{"compound": "Ga4P3Sb", "space_group": "R3m", "method": "DFT-r2SCAN", "volume of the unit cell (hexagonal axes) [Å³]": 534.0, "number of formula units Z": 3}
{"compound": "LiCaH₃", "space_group": "Pnma, orthorhombic", "method": "DFT-r2SCAN", "volume of the conventional unit cell [Å³]": 206.6, "number of formula units Z": 4}
{"compound": "La₃Ag", "space_group": "P4/mmm, tetragonal", "method": "r²SCAN+rVV10", "unit cell volume (Z = 1) [Å³]": 129.6}
{"compound": "Mg₂ZnCdIn₂", "space_group": "P4̄m2, tetragonal", "method": "PET-OMat-S (machine-learned potential)", "unit cell volume [Å³]": 145.0, "number of formula units Z": 1}
{"compound": "Sc₆In₃P₂N", "space_group": "C2/m, monoclinic", "method": "r²SCAN+D3(BJ)", "unit cell volume [Å³]": 479.4, "number of formula units Z": 2}
{"compound": "LiCuCl₂", "space_group": "R3̄m, rhombohedral", "method": "DFT-PBE", "unit cell volume (hexagonal axes) [Å³]": 205.2, "number of formula units Z": 3}
{"compound": "LaYPdCu", "space_group": "Amm2", "method": "r²SCAN+SOC", "unit cell volume [Å³]": 189.7, "number of atoms in the cell": 8, "volume per atom [Å³]": 23.71}
{"compound": "cubic SrZrO3", "space_group": "Pm-3m", "method": "DFT-r2SCAN", "cell volume V [Å³]": 71.35, "number of formula units Z": 1}
{"compound": "AgSrAs", "space_group": "P4/nmm", "method": "SevenNet-l3i5+D3(BJ) (machine-learned potential)", "unit-cell volume [Å³]": 143.1, "number of atoms in the cell": 6}
{"compound": "Mg2Y2Pd8Sn3Pb", "space_group": "Cm", "method": "SevenNet-0 (machine-learned potential)", "cell volume V [Å³]": 603.8, "number of formula units Z": 2, "volume per atom [Å³]": 18.87}
{"compound": "Mn₂AlB₂ MAB phase", "method": "DFT-PBE", "volume of the unit cell [Å³]": 90.65, "number of formula units Z": 2}
{"compound": "MoSi₅C₆", "space_group": "P3m1, trigonal", "method": "DFT-r2SCAN", "cell volume V [Å³]": 129.1, "number of formula units Z": 1, "volume per atom [Å³]": 10.76}
{"compound": "NaKH₂O₂", "space_group": "Pm, monoclinic", "method": "DFT-PBEsol", "unit cell volume [Å³]": 78.94, "number of atoms in the cell": 6}
{"compound": "Zn₂GeTe₃", "space_group": "P3m1, trigonal", "method": "DFT (LDA)", "cell volume V [Å³]": 180.1, "number of formula units Z": 1}
{"compound": "Tl₂AuSbSe₄", "space_group": "I4̄2m, tetragonal", "method": "r²SCAN+rVV10", "volume of the unit cell (Z = 2) [Å³]": 437.8}
{"compound": "Sc5Co4Sn", "space_group": "P4/mmm", "method": "PET-OMat-S (machine-learned potential)", "unit cell volume (Z = 1) [Å³]": 168.1}
{"compound": "Al₃N₂P", "space_group": "P3m1, trigonal", "method": "PET-OMAD-S (machine-learned potential)", "unit-cell volume [Å³]": 79.46, "number of formula units Z": 1, "volume per atom [Å³]": 13.24}
{"compound": "B₄Se₄Cl₃F", "space_group": "Amm2, orthorhombic", "method": "r²SCAN+D3(BJ)", "unit cell volume (24 atoms) [Å³]": 568.1}
{"compound": "NaGeN", "space_group": "P6₃mc, hexagonal", "method": "r²SCAN+rVV10", "unit-cell volume (Z = 2) [Å³]": 83.76}
{"compound": "LaPd₄Zn₂", "space_group": "I4/mmm, tetragonal", "method": "DFT (LDA)", "volume of the conventional unit cell [Å³]": 227.5, "number of atoms in the cell": 14}
{"compound": "Sc₂RuMg₂", "space_group": "I4/mmm, tetragonal", "method": "DFT-r2SCAN", "cell volume (10 atoms) [Å³]": 206.4}
{"compound": "CaCu3Si3GeO12", "space_group": "R-3", "method": "DFT-HSE06", "conventional cell volume (hexagonal axes, 60 atoms) [Å³]": 514.5}
{"compound": "BeHF", "space_group": "P4̄, tetragonal", "method": "DFT-r2SCAN", "cell volume V [Å³]": 122.3, "number of atoms in the cell": 12}
{"compound": "CuV₂O₆", "space_group": "P1̄, triclinic", "method": "DFT-r2SCAN", "cell volume (Z = 1) [Å³]": 110.4}
{"compound": "paramelaconite (Cu₄O₃)", "method": "DFT-PBEsol", "remark": "doubtful", "unit cell volume (28 atoms) [Å³]": 328.6}
{"compound": "Ti₂C", "space_group": "P3̄m1, trigonal", "method": "OFR2", "cell volume (3 atoms) [Å³]": 39.30}
{"compound": "ordered Hf₀.₅Ti₀.₅C", "space_group": "R3̄m, rhombohedral", "method": "DFT-r2SCAN", "unit cell volume (hexagonal axes, 12 atoms) [Å³]": 136.0}
{"compound": "simple cubic Sn", "method": "r²SCAN+D3(BJ)", "cell volume [Å³]": 28.01, "number of atoms in the cell": 1}
{"compound": "SiS₂", "space_group": "P4₂/nmc, tetragonal", "method": "vdW-DF-cx", "unit cell volume [Å³]": 123.8, "number of formula units Z": 2, "volume per atom [Å³]": 20.63}
{"compound": "Ir₂Ni₂GeSi", "space_group": "P4mm, tetragonal", "method": "DFT-r2SCAN", "unit cell volume (6 atoms) [Å³]": 76.20, "volume per atom [Å³]": 12.70}
{"compound": "Sc₂Hf₂O₇", "space_group": "Fd3̄m, cubic", "method": "DFT-r2SCAN", "unit cell volume (Z = 8) [Å³]": 1050}
{"compound": "SrAlGeH", "space_group": "R3̄m, rhombohedral", "method": "r²SCAN+rVV10", "volume of the unit cell (hexagonal axes, 24 atoms) [Å³]": 494.2}